crystal  space group  theory  result
TlCoNpS3  #63  r²SCAN  volume of the conventional unit cell (24 atoms) 575.5 Å³; volume per atom 23.98 Å³
RuSe2  P-3m1  rev-vdW-DF2  unit cell volume (3 atoms) 58.31 Å³